TiMnLa2S6 [No. 14] / r²SCAN / bulk over shear modulus: 2.16 / longitudinal sound speed: 5.33 km/s / transverse sound speed: 2.85 km/s / mean sound speed: 3.18 km/s / Debye temperature: 341 K / minimum lattice thermal conductivity: 0.79 W/(m K)
Ca2ErPaSb4 [P2/m] / r2SCAN+rVV10 shifted to the HSE06 gap (remark: 4f levels left out) / theoretical onset above band gap: 0.29 eV / onset of direct absorption at 10 per μm: 1.15 eV / direct absorption at 589 nm: 45 per μm / efficiency of an ideal solar cell 0.5 μm thick by direct absorption: 7.8 %
Mg5Pt [Pmma] / r²SCAN / mean Bader basin volume (Mg): 14.4 Å³ / mean Bader basin volume (Pt): 56.7 Å³
Ti2AlN/Cd2SeTe (001) contact / r²SCAN / interface energy: -0.812 J/m²
PbCo(SeO4)2 [C2/m] / r2SCAN+U / distance to the next valence band of its spin: 0.09 eV
ZnMg2O3 [No. 164] / r²SCAN / static dielectric constant: 13.5
TiCsO6I [No. 149], (0001)-plane biaxial strain: -3% / HSE06 / theoretical band gap: 4.04 eV
PtCoLa4 [No. 15] / r²SCAN / electrons per atom (filled shells, La 5d): 2.2 / band centre from the Fermi level (filled shells, La 5d): -1.66 eV / electrons per atom (filled shells, La 4f): 0.2 / band centre from the Fermi level (filled shells, La 4f): -1.70 eV / electrons per atom (filled shells, Co 3d): 7.9 / band centre from the Fermi level (filled shells, Co 3d): -1.84 eV
Sc4AuGeO [Cmcm] / r²SCAN / states at the Fermi level per eV per atom of its element (Sc 3d): 0.72 / states at the Fermi level per eV per atom of its element (Au 5d): 0.051 / states at the Fermi level per eV per atom of its element (Ge 4s): 0.002 / states at the Fermi level per eV per atom of its element (Ge 4p): 0.081 / states at the Fermi level per eV per atom of its element (O 2p): 0.011
Ni5SiSb [No. 123] / r²SCAN / shear modulus: 69.6 GPa / Young's modulus: 185 GPa / Poisson ratio: 0.33 / density: 8.37 g/cm³ / hydrostatic bulk modulus: 177 GPa / universal anisotropy index: 0.73
TiZr2N2 [No. 12] / r²SCAN (remark: metallic, and in good metals electrons carry most of the heat) / bulk over shear modulus: 1.66 / longitudinal sound speed: 7.60 km/s / transverse sound speed: 4.39 km/s / mean sound speed: 4.88 km/s / Debye temperature: 610 K / minimum lattice thermal conductivity: 1.6 W/(m K)
largely disordered Al3Pb deposited on HfO2, with 4.5 O/nm² at the interface / r2SCAN with HSE06 band edges (remark: a learned potential made the glass; doubtful) / hole barrier: 4.363 eV